Computed values

With vdW-DF3-opt2, we obtain for CsCl-type BrCs a conventional cell volume of 76.66 Å³, a number of atoms in the cell of 2 and a volume per atom of 38.33 Å³. Calculations on CsI4MgRb (Cmmm, orthorhombic) with HSE06 yield a conventional cell volume (Z = 4) of 1283 Å³. With TM, we obtain for AuPSr2 (Fm-3m, cubic) a conventional cell volume of 414.6 Å³ and a number of atoms in the cell of 16. Calculations on Ti2FeB6 (P6/mmm) with r2SCAN yield a conventional cell volume of 73.44 Å³ and a number of formula units Z of 1. Calculations on InSi (F-43m, cubic) with PET-MAD-S 1.6 (machine-learned potential) yield a conventional cell volume of 220.4 Å³, a number of atoms in the cell of 8 and a volume per atom of 27.55 Å³. With PBE+D3(BJ), we obtain for LiPO3 (R3m) a conventional cell volume (hexagonal axes) of 233.6 Å³ and a number of atoms in the cell of 15. Calculations on MoNbP4Ta2 (P3m1, trigonal) with AM05 yield a conventional cell volume (8 atoms) of 120.4 Å³. With r2SCAN+rVV10, we obtain for C16H16HgN2O8S2 (P-1) a conventional cell volume (45 atoms) of 453.6 Å³. Calculations on CGaMo2 MAX phase with PBEsol yield a conventional cell volume of 104.3 Å³ and a number of formula units Z of 2. Calculations on Cs2POF5 (I4mm) with PBEsol yield a conventional cell volume (18 atoms) of 347.7 Å³. Calculations on O2Ru (I4_1/amd, tetragonal) with r2SCAN yield a conventional cell volume (Z = 4) of 143.8 Å³. Calculations on As3Ge3Te2 (R-3m, rhombohedral) with r2SCAN+rVV10 yield a conventional cell volume (hexagonal axes) of 1216 Å³ and a number of formula units Z of 6. Calculations on Ge3Pb2Si3 (Cm, monoclinic) with PBEsol yield a conventional cell volume (16 atoms) of 407.3 Å³. With rMS-RPBEl, we obtain for Ba4SSe3 (Pmmm, orthorhombic) a conventional cell volume (8 atoms) of 294.6 Å³. With OFR2, we obtain for Ag8HfSc (P4/m, tetragonal) a conventional cell volume of 172.1 Å³ and a number of atoms in the cell of 10. Calculations on CsAuC2 (P42/mmc) with PET-OMat-S+D3(BJ) (machine-learned potential) yield a conventional cell volume (Z = 2) of 237.3 Å³. Calculations on MgO3Si (Imm2, orthorhombic) with PBEsol yield a conventional cell volume of 173.0 Å³ and a number of atoms in the cell of 20. With r2SCAN, we obtain for Mn13Sn3 (Pm-3m) (remark: doubtful: the cell isn't fully relaxed) a conventional cell volume (Z = 1) of 235.7 Å³ and a volume per atom of 14.73 Å³. Calculations on CSi3 (P3m1, trigonal) with WC yield a conventional cell volume of 58.17 Å³ and a number of atoms in the cell of 4. With LDA+U, we obtain for CdSe2Zn (P3m1, trigonal) a conventional cell volume of 192.2 Å³ and a number of formula units Z of 2. Calculations on Br2F2Ta (Immm, orthorhombic) with rev-vdW-DF2 yield a conventional cell volume (Z = 4) of 434.2 Å³. Calculations on AsGa27N26 (F-43m, cubic) with r2SCAN yield a conventional cell volume of 2540 Å³ and a number of atoms in the cell of 216. Calculations on CoMoPd2 (P4/mmm, tetragonal) with r2SCAN (remark: doubtful) yield a conventional cell volume (4 atoms) of 56.19 Å³. With rVV10, we obtain for Te2TiZr2 (Cmcm, orthorhombic) a conventional cell volume of 504.7 Å³ and a number of formula units Z of 4. Calculations on InMg4Sn (P4/mmm, tetragonal) with MS-B86bl yield a conventional cell volume of 159.2 Å³ and a number of atoms in the cell of 6. With revPBE, we obtain for MgN2Si (R-3m, rhombohedral) a conventional cell volume (hexagonal axes) of 104.4 Å³, a number of atoms in the cell of 12 and a volume per atom of 8.701 Å³. With LDA, we obtain for AgSScTe (I2_12_12_1, orthorhombic) a conventional cell volume of 426.8 Å³ and a number of atoms in the cell of 16. With PBEsol, we obtain for NiPt2TiZr2 (P2_1/m, monoclinic) a conventional cell volume of 203.7 Å³, a number of atoms in the cell of 12 and a volume per atom of 16.97 Å³. Calculations on CuPr2S4 (I4/mmm, tetragonal) with PBEsol yield a conventional cell volume (14 atoms) of 282.0 Å³ and a volume per atom of 20.14 Å³. Calculations on MnTa7Ti4 (P4_2/mmc, tetragonal) with r2SCAN yield a conventional cell volume (Z = 2) of 424.6 Å³. With r2SCAN+SOC, we obtain for GaTi3 (Pmmn, orthorhombic) a conventional cell volume (8 atoms) of 129.8 Å³ and a volume per atom of 16.23 Å³. Calculations on Al5CeNi2 (Immm, orthorhombic) with PBE yield a conventional cell volume of 268.0 Å³ and a number of atoms in the cell of 16.